r2SCAN meta-GGA predicts that La3Co2In3 (space group C2/m, No. 12) has a L* (CIELAB colour) of 78, a redness (a*) of 1, a colour coordinate b* of 1 and a CIELAB chroma C* of 1. r2SCAN meta-GGA predicts that Ba2Al2Sn5 (space group P4/mmm, No. 123) has a 5p orbital population per Sn atom (occupied states) of 2.7 and a centroid of the occupied Sn 5p PDOS (EF = 0) of -2.41 eV. r2SCAN+rVV10 gives Sr3LaBi3 (space group Cc, No. 9) a lattice thermal conductivity along the a axis at 300 K from the Boltzmann transport equation with r2SCAN of 1.19 W/m·K, a phonon thermal conductivity along b at 300 K from r²SCAN Boltzmann transport calculations of 1.20 W/m·K, a phonon thermal conductivity along the c axis at 300 K from r2SCAN Boltzmann transport calculations of 1.25 W/m·K, a thermal-conductivity-weighted median phonon mean free path at 300 K from r2SCAN BTE calculations of 21.6 nm, a lattice contribution to the thermal conductivity at 300 K (directional average, single isotope per element, r2SCAN + BTE) of 1.21 W/m·K and a r2SCAN BTE 4ph share of heat-carrying phonon scattering at T = 300 K of 6.7 %. r2SCAN meta-GGA gives Mg3ZrTi2N6 (space group C2/m, No. 12) an electric field gradient Vzz at Zr of 2.56 ×10²¹ V/m², a zirconium electric field gradient (EFG) asymmetry parameter of 0.17, a Zr quadrupolar coupling magnitude of 10.9 MHz, a highest pure quadrupole resonance frequency of zirconium of 3.25 MHz, an electric field gradient Vzz at Ti of -0.21 ×10²¹ V/m² and a titanium electric field gradient (EFG) asymmetry parameter of 0.26. DFT (PBEsol) predicts that LaBr2I (space group Cmcm, No. 63) has an average electronic part of the relative permittivity of 5.054 and a direction-averaged n(0) of 2.248. r2SCAN+rVV10 predicts that Tl3LaTm2Se6 (space group C2/m, No. 12) has an electron mass 7° off the a-axis of 0.57 m0, an electron effective mass along the b axis of 0.96 m0 and an effective electron mass at 7° to the ab-plane normal of 1.0 m0. r2SCAN+D3(BJ) predicts that VSnSe3Te (space group Cm, No. 8) has a formation energy of -0.49 eV per atom. HSE06 hybrid DFT predicts that Ca3Ag2Cu (space group Cmmm, No. 65) has a N(E) within ~0.2 eV of EF of 0.644 states/eV per atom.